Formula, Space group, Method, Magnetization M [μB/atom]
tetragonal cesium neptunate, "I4/mmm, #139", r²SCAN+rVV10, 0.0
orthorhombic Ti3CoAu, "Cmcm, #63", r2SCAN, 0.3
BaO, P6222, r2SCAN, 0.0
tetragonal V2NiSi, "P4/mmm, #123", r2SCAN, 0.0
trigonal Pu3TeCl7, "P3m1, #156", r²SCAN+rVV10, 1.4
monoclinic Sr2Pd2Sb, "C2/c, #15", r²SCAN+rVV10, 0.0
monoclinic CaMo, "P21/m, #11", r2SCAN, 0.0
cubic cadmium selenide, "F-43m, #216", HSE06+D3, 0.0